{"formula": "CsLiCdSe2", "sg": "C2", "xc": "PET-MAD-S 1.6 (machine-learned potential)", "volume [Å³/atom]": 28.8}